Computed values

Q: What does LDA give for zinc-blende aluminum arsenide in F-43m?
A: The cell volume is 179.1 Å³, the number of atoms in the cell is 8 and the volume per atom is 22.38 Å³.

Task: estimate the SevenNet-0 (machine-learned potential) result for Na4H2O2BrCl in Pm.
Answer: unit cell volume 166.8 Å³, number of formula units Z 1 and volume per atom 16.68 Å³

Q: What does r²SCAN+rVV10 give for pyrochlore lanthanum hafnium oxide?
A: The unit cell volume (Z = 8) is 1241 Å³.

Q: What does PET-OMat-S (machine-learned potential) give for La2Pt2SbP in P3m1?
A: The unit cell volume (6 atoms) is 141.6 Å³.

Q: What does mBEEF give for niobium gallium carbide MAX phase?
A: The volume of the unit cell (Z = 2) is 113.9 Å³.

Q: What does MACE-MPA-0 (machine-learned potential) give for CsInTe2 in I-4m2?
A: The volume of the conventional unit cell is 334.3 Å³ and the number of atoms in the cell is 8.

Task: estimate the r²SCAN+rVV10 result for defect chalcopyrite cadmium thioaluminate.
Answer: cell volume (14 atoms) 312.5 Å³

Task: estimate the r²SCAN result for NbW3 in P4/mmm.
Answer: volume of the conventional unit cell (Z = 1) 65.48 Å³ and volume per atom 16.37 Å³

Q: What does PET-OMat-S (machine-learned potential) give for PdAu3Al4 in Cc?
A: The unit cell volume (Z = 4) is 545.7 Å³ and the volume per atom is 17.05 Å³.

Task: estimate the r²SCAN result for Sr3Tm2Si5 in P2_1/m.
Answer: conventional cell volume (40 atoms) 1001 Å³

Task: estimate the GGA-PBEsol result for PtNi5Al6 in Cmmm.
Answer: conventional cell volume 292.7 Å³, number of formula units Z 2 and volume per atom 12.19 Å³

Task: estimate the GGA-PBEsol result for Ca3Sn in Pm-3m.
Answer: unit cell volume 120.8 Å³ and number of formula units Z 1

Task: estimate the GGA-PBEsol result for W2Ru5Ir in Amm2.
Answer: unit-cell volume (16 atoms) 222.9 Å³

Q: What does LDA give for Ag14Sb12O37 in R3?
A: The cell volume V (hexagonal axes) is 2440 Å³ and the number of formula units Z is 3.

Q: What does optB88-vdW give for NaAuTe in F-43m?
A: The volume of the unit cell (Z = 4) is 315.1 Å³ and the volume per atom is 26.26 Å³.

Q: What does PET-OMat-S (machine-learned potential) give for YAuAgMg in F-43m?
A: The unit cell volume is 338.2 Å³ and the number of atoms in the cell is 16.

Task: estimate the HSE06 result for Cs2Hg2Se3 in C2/m.
Answer: cell volume 510.3 Å³ and number of atoms in the cell 14

Task: estimate the GGA-PBEsol result for AlIn4P4Sb in P1.
Answer: conventional cell volume 258.6 Å³ and number of formula units Z 1

Q: What does r²SCANh give for Si2SeS3 in Cm?
A: The unit cell volume is 340.1 Å³ and the number of atoms in the cell is 12.

Task: estimate the GGA-PBEsol result for Na2InGaSe4 in I-4.
Answer: unit cell volume 448.1 Å³, number of formula units Z 2 and volume per atom 28.00 Å³

Task: estimate the r²SCAN result for Hf2ReOs in Fm-3m.
Answer: unit cell volume (Z = 4) 274.9 Å³

Task: estimate the r²SCAN result for BaIn2 in Imma.
Answer: volume of the unit cell 391.2 Å³ and number of atoms in the cell 12

Task: estimate the SevenNet-0 (machine-learned potential) result for ScAgSe2 in P3m1.
Answer: volume of the conventional unit cell (4 atoms) 97.44 Å³

Q: What does r²SCAN give for Ta5W4Pd in P4/mmm?
A: The unit cell volume is 168.0 Å³ and the number of formula units Z is 1.